FeCo$_2$Ir$_2$ (P6$_3$/mmc, #194)
functional: DFT (r2SCAN)
crystallographic density D$_x$: 14.69 g cm⁻³
crystal binding energy relative to isolated atoms: 5.68 eV per atom
Fermi-level density of states: 0.688 per eV per atom

AgAuF$_4$ (I4/mcm, #140)
functional: DD-r2SCANH with spin-orbit coupling
computed E$_g$: 3.22 eV

Zr4Ta2N3 (P4mm)
functional: DFT (r2SCAN)
formation energy from the elements: -1.27 eV per atom

FeSeS (Pmn21)
functional: DFT (r2SCAN)
remark: without LO-TO splitting
maximum zone-center phonon frequency (no LO-TO splitting): 389 cm-1

trigonal NS4SiTa2 (P-3m1)
functional: r2SCAN+rVV10
crystallographic density D$_x$: 6.57 g cm⁻³
decomposition energy (negative if stable): 227 meV/atom
crystal binding energy relative to isolated atoms: 5.82 eV per atom
Fermi-level density of states: 0.18 per eV per atom

Rb$_2$LuInF$_6$ (Fm$\bar{3}$m, #225)
functional: hybrid DFT (HSE06)
computed E$_g$: 4.38 eV

rock-salt MgO, +1.6% uniaxial strain along [001]
functional: LAK
effective mass of electrons: 0.37 m_0

Sr2InTaO6 (C2/m)
functional: DFT (r2SCAN)
elastic shear modulus: 71.9 GPa
Young modulus: 188 GPa

Ba$_4$PtHg$_3$ (Im$\bar{3}$m, #229)
functional: r2SCAN+rVV10
flat-surface solar absorptance: 39 %
plasmonic quality factor −ε$_1$/ε$_2$ at 800 nm: 0.96

wurtzite AlN (P6$_3$mc, #186), at 5 GPa
functional: GW (G₀W₀@PBE)
computed minimum direct energy gap: 6.026 eV
lab value: AlN (P63mc) at ambient pressure: band gap = 6.02 eV

K2Na8O5 (I4/m)
functional: hybrid DFT (HSE06)
computed E$_g$: 3.36 eV

NbTe$_2$, 2D form
functional: DFT (LDA)
lowest zone-centre optic mode frequency (negative when imaginary): 106.0 cm-1